Computed values

Compound & Space group & Case & Functional & Remark & Result \\
\hline
LiNb$_{3}$O$_{8}$ & C2/c, monoclinic & holes & r2SCAN + SOC & - & maximum S²σ/τ at 300 K 11 ×10¹⁰ W/(m K² s); maximum S²σ/τ at 600 K 17 ×10¹⁰ W/(m K² s); maximum S²σ/τ at 900 K 18 ×10¹⁰ W/(m K² s) \\
Li$_{3}$TaO$_{4}$ & P2/c, monoclinic & electrons & HSE06 + SOC & - & maximum S²σ/τ at 300 K 11 ×10¹⁰ W/(m K² s); maximum S²σ/τ at 600 K 17 ×10¹⁰ W/(m K² s); maximum S²σ/τ at 900 K 18 ×10¹⁰ W/(m K² s) \\
NaCl-type NdSb & - & holes & r2SCAN + SOC & The undoped crystal's own electrons and holes change the coefficient by 10 μV/K or more up to 10²¹ per cm³ at 300 K, up to 10²¹ at 600 K and up to 10²¹ at 900 K, and the second set's often at heavier doping and lower temperature too. Those values, of which some even have their sign reversed, hang on the overlap, and on giving electrons and holes the same relaxation time. r2SCAN can close a real gap. In the DFT code and without spin-orbit coupling, HSE06 gives these bands no gap & maximum S²σ/τ at 300 K 0.61 ×10¹⁰ W/(m K² s); maximum S²σ/τ at 600 K 3.6 ×10¹⁰ W/(m K² s); maximum S²σ/τ at 900 K 8.1 ×10¹⁰ W/(m K² s) \\
C$_{12}$H$_{6}$Li$_{2}$O$_{4}$ & P2$_{1}$/c, monoclinic & electrons & r2SCAN + SOC & - & maximum S²σ/τ at 300 K 12 ×10¹⁰ W/(m K² s); maximum S²σ/τ at 600 K 16 ×10¹⁰ W/(m K² s); maximum S²σ/τ at 900 K 16 ×10¹⁰ W/(m K² s) \\
Nb(S$_{2}$)(P$_{2}$S$_{6}$) & Cmce, orthorhombic & holes & r2SCAN + SOC & The undoped crystal's own electrons and holes change the coefficient by 10 μV/K or more up to 10¹⁸ per cm³ at 900 K, and the second set's often at heavier doping and lower temperature too. Those values hang on the gap, and on giving electrons and holes the same relaxation time. r2SCAN usually makes a gap too narrow. HSE06 gives these bands a gap of 2.25 eV; The holes are so heavy that they may hop rather than move in bands, which the calculation assumes & maximum S²σ/τ at 300 K 1.8 ×10¹⁰ W/(m K² s); maximum S²σ/τ at 600 K 1.0 ×10¹⁰ W/(m K² s); maximum S²σ/τ at 900 K 0.69 ×10¹⁰ W/(m K² s) \\
orthorhombic perovskite SrZrO$_{3}$ & Pnma, orthorhombic & holes & r2SCAN + SOC & - & maximum S²σ/τ at 300 K 28 ×10¹⁰ W/(m K² s); maximum S²σ/τ at 600 K 41 ×10¹⁰ W/(m K² s); maximum S²σ/τ at 900 K 49 ×10¹⁰ W/(m K² s) \\
KAlTe$_{2}$ & I4/mcm, tetragonal & electrons & r2SCAN + SOC & - & maximum S²σ/τ at 300 K 7.8 ×10¹⁰ W/(m K² s); maximum S²σ/τ at 600 K 21 ×10¹⁰ W/(m K² s); maximum S²σ/τ at 900 K 34 ×10¹⁰ W/(m K² s) \\
TlBa$_{2}$SbO$_{6}$ & Fm$\bar{3}$m, cubic & holes & r2SCAN + SOC & The undoped crystal's own electrons and holes change the coefficient by 10 μV/K or more up to 10¹⁹ per cm³ at 300 K, up to 10²⁰ at 600 K and up to 10²¹ at 900 K, and the second set's often at heavier doping and lower temperature too. Those values, of which some even have their sign reversed, hang on the gap, and on giving electrons and holes the same relaxation time. r2SCAN usually makes a gap too narrow. HSE06 gives these bands a gap of 1.10 eV & maximum S²σ/τ at 300 K 34 ×10¹⁰ W/(m K² s); maximum S²σ/τ at 600 K 60 ×10¹⁰ W/(m K² s); maximum S²σ/τ at 900 K 64 ×10¹⁰ W/(m K² s) \\
ordered Hf$_{0.5}$Ti$_{0.5}$O$_{2}$ & I4$_{1}$md, tetragonal & holes & r2SCAN + SOC & - & maximum S²σ/τ at 300 K 6.0 ×10¹⁰ W/(m K² s); maximum S²σ/τ at 600 K 16 ×10¹⁰ W/(m K² s); maximum S²σ/τ at 900 K 30 ×10¹⁰ W/(m K² s) \\
K2NiF4-type Ca2GeO4 & I4/mmm & holes & r2SCAN + SOC & - & maximum S²σ/τ at 300 K 14 ×10¹⁰ W/(m K² s); maximum S²σ/τ at 600 K 31 ×10¹⁰ W/(m K² s); maximum S²σ/τ at 900 K 44 ×10¹⁰ W/(m K² s) \\
GeAsSe & C2/m & holes & r2SCAN + SOC & The undoped crystal's own electrons and holes change the coefficient by 10 μV/K or more up to 10¹⁸ per cm³ at 600 K and up to 10¹⁹ at 900 K, and the second set's often at heavier doping and lower temperature too. Those values, of which some even have their sign reversed, hang on the gap, and on giving electrons and holes the same relaxation time. r2SCAN usually makes a gap too narrow. HSE06 gives these bands a gap of 1.06 eV & maximum S²σ/τ at 300 K 13 ×10¹⁰ W/(m K² s); maximum S²σ/τ at 600 K 33 ×10¹⁰ W/(m K² s); maximum S²σ/τ at 900 K 49 ×10¹⁰ W/(m K² s) \\
TiSe$_{3}$ & P2$_{1}$/m, monoclinic & holes & HSE06 + SOC & - & (PF/τ)_max (600 K, abs(S) ≥ 100 μV/K) 16 ×10¹⁰ W/(m K² s) \\